First-principles data

r2SCAN meta-GGA run on Ca2Sc3HfO8 [Pmn21] finished: total spin moment = 0.00 μB/formula unit
r2SCAN meta-GGA run on DyTiNbO₆ [P2₁/c, no. 14] (remark: 4f moments left out) finished: total spin moment = 0.00 μB/formula unit
r2SCAN meta-GGA run on Fe3SnAl2 [P4/mmm] (remark: doubtful: it relaxed to a cell whose proportions differ from the given one's by over 8%; another spin order may be lower) finished: total spin moment = 6.63 μB/formula unit
r2SCAN meta-GGA run on NiV₂S₄ [C2/m, no. 12] finished: total spin moment = 2.00 μB/formula unit
r2SCAN meta-GGA run on Cu2MnO4 [P21] finished: total spin moment = 0.00 μB/formula unit
r2SCAN meta-GGA run on LuNi₄P₂ [P4₂/mnm, no. 136] finished: total spin moment = 0.00 μB/formula unit
r2SCAN+rVV10 run on platinum dioxide (PtO₂) [P2₁/c, no. 14] finished: total spin moment = 0.00 μB/formula unit
r2SCAN+rVV10 run on Al2SbAs [P-4m2] finished: total spin moment = 0.00 μB/formula unit
r2SCAN meta-GGA run on Li2Ba2Cd [Immm] finished: total spin moment = 0.1 μB/formula unit
r2SCAN+U+rVV10 run on Fe₇Sb₁₀O₁₈Br₈ [P-1, no. 2] (remark: the magnetic order is undecided) finished: total spin moment = 12.00 μB/formula unit
AM05 run on Cr₇Pb [I4/mmm, no. 139] (remark: doubtful; another spin order may be lower) finished: total spin moment = 1.90 μB/formula unit
SCAN+rVV10 run on Rh₂CoSb [I4/mmm, no. 139] finished: total spin moment = 2.23 μB/formula unit
WC run on GdSnN [P4/nmm, no. 129] (remark: another spin order may be lower) finished: total spin moment = 6.57 μB/formula unit
r2SCAN+rVV10 run on AgMgGaTe3 [C222] finished: total spin moment = 0.00 μB/formula unit
r2SCAN+rVV10 run on gallium(I) bromide (GaBr) [Cmcm, no. 63] finished: total spin moment = 0.00 μB/formula unit
optB88-vdW run on Co₅RuGe₂Si [Amm2, no. 38] (remark: another spin order may be lower) finished: total spin moment = 5.42 μB/formula unit
r2SCAN+rVV10 run on cesium tetrachloromercurate (Cs₂HgCl₄) [Pnma, no. 62] finished: total spin moment = 0.00 μB/formula unit
r2SCAN+D3 run on CsNH₂ [P2₁/m, no. 11] finished: total spin moment = 0.00 μB/formula unit
r2SCAN meta-GGA run on NpPt [Cmcm, no. 63] (remark: other calculations of this phase find no net moment) finished: total spin moment = 4.13 μB/formula unit
r2SCAN meta-GGA run on MnPd₉In₂ [P4/mmm, no. 123] finished: total spin moment = 0.00 μB/formula unit
GGA-PBEsol run on TaO₂(ClO₂) [P2₁, no. 4] finished: total spin moment = 0.00 μB/formula unit
PBE+D3(BJ) run on YMoSe₃ [P3m1, no. 156] (remark: another spin order may be lower) finished: total spin moment = 1.21 μB/formula unit
r2SCAN+rVV10 run on Na2LiCN2 [P4/nmm] finished: total spin moment = 0.00 μB/formula unit
r2SCAN+U run on Tl₂Ba₅Fe₅(SO₄)₁₂ [P-1, no. 2] (remark: the magnetic order is undecided) finished: total spin moment = 4.00 μB/formula unit
TPSS run on CuVOSe [Pmm2, no. 25] (remark: another spin order may be lower) finished: total spin moment = 1.80 μB/formula unit
r2SCAN meta-GGA run on CrRuO₄ [I4₁md, no. 109] finished: total spin moment = 0.00 μB/formula unit
r2SCAN meta-GGA run on BaAl₂ [Fd-3m, no. 227] finished: total spin moment = 0.00 μB/formula unit
r2SCAN+U run on K₂CoO₃ [Cmcm, no. 63] finished: total spin moment = 0.00 μB/formula unit
GGA-PBEsol run on Co₃Pd [Imm2, no. 44] (remark: another spin order may be lower) finished: total spin moment = 5.46 μB/formula unit
r2SCAN meta-GGA run on Ti₄Si₂O₁₁ [P-1, no. 2] finished: total spin moment = 2.00 μB/formula unit
r2SCAN meta-GGA run on Sc3Ni13B2 [P6/mmm] (remark: the magnetic order is undecided) finished: total spin moment = 0.00 μB/formula unit
r2SCAN+D4 run on orthorhombic germanium monosulfide [Pnma, no. 62] finished: total spin moment = 0.00 μB/formula unit